Within r2SCAN, LaYCu2O2Se2 in P4mm (remark: signs depend on the cell's orientation) is found to have a d31 (SHG) of -4.42 pm/V and a d33 (SHG) of -0.65 pm/V. Within r2SCAN, ScIn2AlO6 in #146 (remark: signs depend on the cell's orientation) is found to have a d11 (SHG) of -1.85 pm/V, a d22 (SHG) of 0.83 pm/V, a d31 (SHG) of -0.52 pm/V and a d33 (SHG) of -0.14 pm/V. Within r2SCAN, Na3VO4·3H2O in #146 (remark: signs depend on the cell's orientation) is found to have a d22 (SHG) of 1.79 pm/V, a d33 (SHG) of 1.59 pm/V, a d31 (SHG) of -0.98 pm/V and a d11 (SHG) of 0.43 pm/V. AgGaGeSe4 in #82 was studied in r2SCAN (remark: signs depend on the cell's orientation), where its d14 (SHG) equals -48.0 pm/V and its d31 (SHG) equals 6.55 pm/V. CaSc2ZrO6 in R3 was studied in r2SCAN (remark: signs depend on the cell's orientation), where its d11 (SHG) equals 2.24 pm/V, its d33 (SHG) equals -2.06 pm/V, its d31 (SHG) equals 1.00 pm/V and its d22 (SHG) equals 0.64 pm/V. Within r2SCAN, Ba3SrN2F2 in #8 (remark: signs depend on the cell's orientation) is found to have a d33 (SHG) of 20.9 pm/V, a d32 (SHG) of -12.6 pm/V, a d11 (SHG) of -9.46 pm/V, a d13 (SHG) of 8.53 pm/V, a d12 (SHG) of 7.16 pm/V and a d31 (SHG) of -3.57 pm/V. Within r2SCAN, wurtz-stannite Cu2MgSiS4 (remark: signs depend on the cell's orientation) is found to have a d31 (SHG) of 3.93 pm/V, a d32 (SHG) of 1.14 pm/V and a d33 (SHG) of -0.51 pm/V. Cu2Ga2SeS3 in C2 was studied in r2SCAN (remark: signs depend on the cell's orientation), where its d23 (SHG) equals 22.0 pm/V, its d14 (SHG) equals 15.9 pm/V, its d22 (SHG) equals 11.0 pm/V and its d16 (SHG) equals -9.24 pm/V. Within r2SCAN, Ba2Cu2SeSF2 in P4mm (remark: signs depend on the cell's orientation) is found to have a d33 (SHG) of 0.30 pm/V and a d31 (SHG) of 0.23 pm/V. Within r2SCAN, CdAlAsSe in #160 (remark: signs depend on the cell's orientation) is found to have a d33 (SHG) of 41.0 pm/V, a d22 (SHG) of -23.4 pm/V and a d31 (SHG) of -18.7 pm/V.